Calculated properties

## rhombohedral KLaPt<sub>4</sub> in R-3m
r2SCAN+rVV10 results
total magnetic moment: 0.00 μB per formula unit

## Sc2W3O12 in Pbcn
r²SCAN results
total magnetic moment: 0.00 μB per formula unit

## monoclinic FeCo<sub>3</sub>Pd<sub>2</sub> in P2/m
HISS results
remark: doubtful: the cell isn't fully relaxed; another spin order may be lower
total magnetic moment: 10.75 μB per formula unit

## Ni10Si3O16 in R-3m
r2SCAN+U results
remark: the magnetic order is undecided
total magnetic moment: 8.00 μB per formula unit